FeMg3O8Si2 (Pmc21) by r²SCAN+U and HSE06 => maximum squared thickness-shear coupling factor 0.6 %, thin-film piezo coefficient e31f (max.) 0.13 C/m², (e31,f²/ε)_max 0.27 GPa
Al17N3O21 (P1) by DFT-r2SCAN => maximum squared thickness-shear coupling factor 0.3 %, thin-film piezo coefficient e31f (max.) 0.17 C/m², (e31,f²/ε)_max 0.34 GPa
sulvanite-type copper vanadium selenide by DFT-r2SCAN => maximum squared thickness-shear coupling factor 1.1 %, thin-film piezo coefficient e31f (max.) 0.16 C/m², (e31,f²/ε)_max 0.4 GPa
Be3ClLi4O12P3 (P-43n) by DFT-r2SCAN => maximum squared thickness-shear coupling factor 0.4 %, thin-film piezo coefficient e31f (max.) 0.10 C/m², (e31,f²/ε)_max 0.23 GPa
BeO2Zn (I-42d) by DFT-r2SCAN => maximum squared thickness-shear coupling factor 3.6 %, thin-film piezo coefficient e31f (max.) 0.69 C/m², (e31,f²/ε)_max 5.8 GPa